r²SCAN+U predicts that La2ZnMnO6 (space group C2/m) (remark: has imaginary modes) has a min. phonon freq. (imag. as negative) of -51 cm⁻¹ and an ω_max of 693 cm⁻¹.
r²SCAN+rVV10 predicts that sulfuryl chloride (space group Fdd2) (remark: has imaginary modes) has a min. phonon freq. (imag. as negative) of -32 cm⁻¹, an ω_max of 1427 cm⁻¹ and an ωLO,max at Γ of 1427 cm⁻¹.
r2SCAN meta-GGA gives fcc tin (remark: has imaginary modes) a min. phonon freq. (imag. as negative) of -47 cm⁻¹ and an ω_max of 89 cm⁻¹.
r²SCAN+rVV10 gives Sr3GeS4 (space group Pmn21) (remark: has imaginary modes) a min. phonon freq. (imag. as negative) of -40 cm⁻¹, an ω_max of 313 cm⁻¹ and an ωLO,max at Γ of 313 cm⁻¹.
r2SCAN meta-GGA gives Cu5ScS4 (space group Immm) (remark: has imaginary modes) a min. phonon freq. (imag. as negative) of -113 cm⁻¹ and an ω_max of 337 cm⁻¹.
r2SCAN meta-GGA gives Sr3HfRuO7 (space group I4mm) (remark: has imaginary modes) a min. phonon freq. (imag. as negative) of -173 cm⁻¹.
r²SCAN+rVV10 predicts that BiSbOS2 (space group P4/nmm) (remark: has imaginary modes) has a min. phonon freq. (imag. as negative) of -156 cm⁻¹, an ω_max of 527 cm⁻¹ and an ωLO,max at Γ of 526 cm⁻¹.
r2SCAN meta-GGA predicts that BaZn2F6 (space group C2/m) (remark: has imaginary modes) has a min. phonon freq. (imag. as negative) of -22 cm⁻¹, an ω_max of 479 cm⁻¹ and an ωLO,max at Γ of 479 cm⁻¹.